First-principles data

| Crystal | Space group | Case | Functional | Remark | Result |
|---|---|---|---|---|---|
| ZrAg₂BaSe₄ | P2, #3 | - | DFT (r2SCAN) | - | calculated least direct gap 2.21 eV |
| ordered Rb₀.₅K₁.₅S | Pn3̄m, #224 | - | an optimally tuned hybrid (PBE-based) | - | tuned share of exact exchange at short range 40.6 %; spread of the Wannier function that it's tuned on 2.48 Å² |
| B2 RuTi | Pm3̄m, #221 | +1% (001) biaxial strain | DFT (PBEsol) | - | density of states within about 0.2 eV of the Fermi level 0.268 states/eV per atom; mean Fermi velocity 6.504 10⁵ m/s; Drude plasma energy (mean over directions) 4.873 eV; Drude plasma energy (in the basal plane) 4.857 eV; Drude plasma energy (along c) 4.906 eV; resistivity times mean free path, ρλ (mean over directions) 14.87 10⁻¹⁶ Ω m² |
| VTa₃O₈ | P2/m, #10 | -1% (001) biaxial strain | DFT (PBE) | doubtful | energy relative to the unstrained cell 1.818 meV/atom |
| TaGaZn₂N₄ | I4̄, #82 | - | DFT (r2SCAN) | - | volume 12 Å³ per atom |
| Bi₂SrS₄ | Pnma, #62 | - | r2SCAN+rVV10 | - | magnetic moment 0.0 μB per atom |
| AlPtHfLi | F4̄3m, #216 | - | DFT (r2SCAN) | - | density 10.88 g/cm³; cohesive energy 5.25 eV/atom |
| Ni₃Rb₂S₄ | Fmmm, #69 | - | r2SCAN+rVV10 with independent particles and HSE06's gap | - | electronic permittivity by independent particles 5.81; spread of the onset of absorption between polarisations 0.72 eV; limiting solar efficiency of a film 500 nm thick 8.1 %; absorption coefficient at 589 nm 0.00 per μm |
| HfBe₂Ba₂O₆ | C222, #21 | - | DFT (r2SCAN) | - | density 6.18 g/cm³; energy above competing phases 37 meV/atom; cohesive energy 6.41 eV/atom |
| ordered LaMnGe₁.₅Si₀.₅ | I4̄m2, #119 | - | DFT (r2SCAN) | - | volume 21 Å³ per atom |
| Al₂CaC₂ | P3̄m1, #164 | - | DFT (PBEsol) | - | volume 13 Å³ per atom |
| shandite-type Pb₂Rh₃S₂ | - | - | DFT (r2SCAN) | - | volume 19 Å³ per atom |
| half-Heusler PdMgSb | - | - | DFT (PBEsol) | - | bulk modulus 90 GPa |
| Pt₃B | C2/m, #12 | (1 3 1̄)-oriented surface | PET-MAD, on a structure that it relaxed and DFT didn't | - | adsorption energy of H by a learned potential, which relaxed the structure -0.50 eV; adsorption energy of S by a learned potential, which relaxed the structure -1.23 eV; adsorption energy of H less that of S by a learned potential, which relaxed the structure 0.73 eV |
| CsLu2Cu3Se5 | Cmcm | - | DFT (r2SCAN) | - | formation energy -1.3 eV per atom |
| VLi₂Cl₄ | Imma, #74 | - | r2SCAN+U | - | density 2.44 g/cm³; energy above competing phases 1 meV/atom |